{"formula": "half-Heusler HfPtGe", "sg": "F-43m", "xc": "DFT-PBEsol", "volume of the conventional unit cell [Å³]": 227.0, "number of atoms in the cell": 12}
{"formula": "SiGe", "sg": "Pmma", "xc": "Tersoff (force field)", "volume of the conventional unit cell [Å³]": 85.10, "number of formula units Z": 2}
{"formula": "RbYIn₂I₆", "sg": "R3", "xc": "DFT (LDA)", "volume of the conventional unit cell (hexagonal axes, 30 atoms) [Å³]": 1271}
{"formula": "Bi4Se3S3", "sg": "Pmc21", "xc": "r²SCAN+rVV10", "volume of the conventional unit cell (20 atoms) [Å³]": 531.8}